SrCaP4 in C2, at 1 GPa by r²SCAN -> longest Ca bond length in the first coordination shell 3.163 Å, volumetric change -2.385 %